1. amorphous Sb44As16Te40: r²SCAN+rVV10 (remark: a learned potential made the glass) density ρ 5.860 g cm⁻³, elastic modulus (E) 23.059 GPa, mean coordination number 2.733, mean bond distance 2.820 Å, formation energy relative to the pure elements 0.054 eV/atom
2. tetragonal Na2SeO4 (I-42m, no. 121): DFT (r2SCAN) density ρ 2.579 g cm⁻³, mean nearest-neighbour distance 1.835 Å, lattice parameter a 5.574 Å, length of lattice vector c 7.831 Å, average distance from the Se site to its 4 nearest neighbors 1.647 Å; vs experimental value: Na2SeO4 (Fddd): density 3213 kg/m³, or 3.213 g/cm³ (290 K)
3. orthorhombic BeMgTe2 (Pna2_1, no. 33): DFT (r2SCAN) density ρ 4.31 g cm⁻³, energy relative to the most stable decomposition products 37 meV per atom, cohesive energy 3.24 eV/atom
4. cubic Ga2Ta3 (P4_132, no. 213): DFT (r2SCAN) density ρ 13.77 g cm⁻³, energy relative to the most stable decomposition products 143 meV per atom, cohesive energy 6.13 eV/atom, N(EF) 0.52 per eV per atom
5. NdCo12B6 (R-3m): DFT (r2SCAN) density ρ 8.10 g cm⁻³, energy relative to the most stable decomposition products -2 meV per atom, N(EF) 0.55 per eV per atom
6. trigonal In2TlPd2 (P-3m1, no. 164): DFT (r2SCAN) density ρ 10.37 g cm⁻³, energy relative to the most stable decomposition products 70 meV per atom, cohesive energy 3.40 eV/atom, N(EF) 0.37 per eV per atom
7. melt-quenched amorphous W74Ni26: DFT (r2SCAN) (remark: a learned potential made the glass) density ρ 17.0 g cm⁻³
8. LiMgPdSn-type CoFeMnSi: DFT (r2SCAN) density ρ 7.63 g cm⁻³, energy relative to the most stable decomposition products 71 meV per atom, cohesive energy 4.63 eV/atom, N(EF) 0.30 per eV per atom
9. fcc Au: r²SCAN+rVV10 density ρ 18.99 g cm⁻³, energy relative to the most stable decomposition products 2 meV per atom, cohesive energy 3.81 eV/atom, N(EF) 0.27 per eV per atom; vs experimental value: density 19.3 g/cm³ (pure), cohesive energy 3.81 eV per atom (0 K)
10. tetragonal Al3Ru4Ti (P4/mmm, no. 123): DFT (r2SCAN) density ρ 8.159 g cm⁻³, mean nearest-neighbour distance 2.594 Å
11. glassy Si0.72Ba0.19Mg0.09O0.54N0.78: r²SCAN+rVV10 (remark: a learned potential made the glass) density ρ 3.470 g cm⁻³, elastic modulus (E) 107.654 GPa, average cation coordination number 4.685, mean bond distance 2.098 Å, formation energy relative to the pure elements -1.897 eV/atom
12. triclinic RhMgLa2O6 (P-1, no. 2): DFT (r2SCAN) density ρ 6.82 g cm⁻³
13. monoclinic Cu5LiP2S8 (Pm, no. 6): DFT (r2SCAN) density ρ 3.82 g cm⁻³, energy relative to the most stable decomposition products 3 meV per atom, cohesive energy 3.71 eV/atom
14. glassy Si0.95Sc0.05O1.14N0.56: a learned potential density ρ 2.631 g cm⁻³, atom density 77.725 atoms/nm³, average cation coordination number 4.058
15. triclinic BaGe7P10 (P1, no. 1): DFT (r2SCAN) density ρ 3.97 g cm⁻³, energy relative to the most stable decomposition products 44 meV per atom, cohesive energy 3.69 eV/atom
16. tetragonal InCu2Th2 (P4/mbm, no. 127): DFT (r2SCAN) density ρ 10.32 g cm⁻³, energy relative to the most stable decomposition products -13 meV per atom, cohesive energy 4.72 eV/atom, N(EF) 0.76 per eV per atom